DFT results

compound & symmetry & case & expt. & functional & remark & result \\
\hline
AlB2-type MnB₂ & P6/mmm & +3.38% shear, axes [11̄00] and [0001] & unstrained MnB2 (P6/mmm): ordered moment 2.6 μB (for Mn, 77 K) & r²SCAN & doubtful: the result may have an error that comes from the set-up or the analysis & max. atomic spin moment ms 2.977 μ_B \\
Cs₂GeF₂Cl₄ & I4/mmm & substitutional aluminum impurity at the germanium site, on 1 of 4 sublattice sites & - & DD-PBE0 & - & max. atomic spin moment ms 0.186 μ_B \\
Rb₄Mn₂O₅ & C2/c & - & - & PBE+U & - & max. atomic spin moment ms 3.900 μ_B \\
CmS₂ & P2₁/m & uniaxially strained by +1.6% along [001], zero transverse strain & - & PBEsol+D4 & - & max. atomic spin moment ms 6.516 μ_B; strain energy Es 2.487 meV/atom; uniaxial stress (tension positive) 2.630 GPa \\
SrV₃O₈ & C2/m & (100) surface plane, film thickness 12.9 Å & - & r2SCAN+rVV10 & - & max. atomic spin moment ms 0.772 μ_B \\
Cu2VSeO3 & Cm & - & - & r2SCAN+D3(BJ) & - & max. atomic spin moment ms 0.301 μ_B \\
TiMn₂O₆ & P3̄1m & - & - & HSE & not the ground state & max. atomic spin moment ms 2.689 μ_B \\
RbCoF₃ & P3̄m1 & - & RbCoF3 (phase not stated): ordered moment 3 μB (for Co, 4.2 K) & PBE+U & - & max. atomic spin moment ms 2.820 μ_B \\